Computed values

1. HoPtGe in Pnma, No. 62: r2SCAN unit cell volume (Z = 4) 229.0 Å³